SmPdSb2 [P4/nmm] by r2SCAN (remark: 4f moments left out) => total magnetic moment 0.00 μB/formula unit
A-site-ordered perovskite CaCu$_3$Mn$_4$O$_{12}$ by r²SCAN+U => net magnetic moment 9.0 μB per formula unit
rhombohedral Ba$_3$TaVO$_8$ [R3m] by r2SCAN => total magnetization 0.00 μB per formula unit
tetragonal Sc$_2$InGa$_2$ [P4/mbm] by r2SCAN => net magnetisation per formula unit 0.00 μB
tetragonal NaSrHg [P4/nmm] by r²SCAN+rVV10 => total spin moment 0.00 μB/formula unit
CrCo2PdN [P4/mmm] by PBEsol+SOC (remark: another spin order may be lower) => total spin moment 4.76 μB/formula unit
orthorhombic actinium(III) sulfide [Pnma] by r²SCAN+rVV10 => total magnetic moment 0.00 μB per formula unit
hexagonal lanthanum oxysulphide [P$\bar{3}$m1] by r²SCAN+rVV10 => total magnetic moment 0.00 μB/formula unit
cubic Ta$_3$NbNi$_2$ [Fd$\bar{3}$m] by r2SCAN => total spin moment per formula unit 0.00 μB
B20 manganese silicide by BLYP => net moment 0.99 μB/formula unit
rhombohedral scandium(III) oxide [R$\bar{3}$] by r2SCAN => total spin moment 0.00 μB/formula unit
rhombohedral Ta$_7$Te$_4$Se$_9$ [R3] by r2SCAN => magnetic moment 0.00 μB per formula unit
triclinic C$_6$H$_8$Cl$_6$Cu$_2$N$_4$ [P$\bar{1}$] by SOGGA11 (remark: not the ground state) => total magnetic moment per formula unit 2.00 μB
rhombohedral GaTiV$_2$O$_6$ [R3] by r²SCAN+U => magnetic moment 0.00 μB/formula unit
rhombohedral Sr$_2$Ni$_5$Ge$_3$ [R$\bar{3}$m] by r²SCAN+rVV10 => total magnetic moment 0.00 μB/formula unit
Nd2CuO4 [I4/mmm] by r2SCAN (remark: other calculations of this phase find no net moment) => magnetic moment 5.75 μB/formula unit
ZrVS3Te [P3m1] by LDA (remark: another spin order may be lower) => net magnetisation per formula unit 1.0 μB
orthorhombic Zn$_4$SiN$_4$ [Pnma] by r2SCAN => magnetic moment 0.00 μB per formula unit
TlCrO4Cl [P4/n] by r²SCAN+U => magnetic moment 0.00 μB/formula unit
tetragonal Hf$_4$ZrCo$_5$ [P4/mmm] by r2SCAN (remark: doubtful) => magnetic moment 4.83 μB per formula unit
orthorhombic Cs$_2$VP$_2$ [Ibam] by r2SCAN (remark: the magnetic order is undecided) => total magnetic moment per formula unit 1.0 μB
Pd4Pt4Bi [I4/mmm] by r2SCAN => net magnetic moment 0.00 μB per formula unit
orthorhombic BaMnTe$_2$ [Pnma] by r²SCAN+rVV10 => total spin moment per formula unit 0.00 μB
monoclinic Sn$_2$TeI$_2$ [P2$_1$/m] by r²SCAN+rVV10 => total magnetic moment per formula unit 0.00 μB
tetragonal GdOsSi [P4/nmm] by r2SCAN => net magnetic moment 7.66 μB/formula unit
dreyerite (bismuth orthovanadate) by r2SCAN => total magnetic moment 0.00 μB per formula unit
monoclinic CaMn(PO$_4$)$_2$ [C2/m] by r²SCAN+U => total spin moment 0.00 μB/formula unit
rhombohedral Hf$_2$ZnAl$_3$ [R$\bar{3}$m] by r2SCAN => net moment per formula unit 0.00 μB
hexagonal Mg$_2$MnSnO$_6$ [P6$_3$/mcm] by r²SCAN+U+rVV10 => magnetic moment 0.00 μB per formula unit
1T-zirconium(IV) selenide by optB86b-vdW => total magnetic moment 0.00 μB/formula unit
tetragonal K$_2$NiBr$_4$ [I4/mmm] by MS0 (remark: other calculations of this phase find no net moment) => magnetic moment 2.00 μB per formula unit
tetragonal Ca$_2$YbCu$_2$O$_4$Cl$_2$ [I4/mmm] by r²SCAN+U => net magnetisation per formula unit 0.00 μB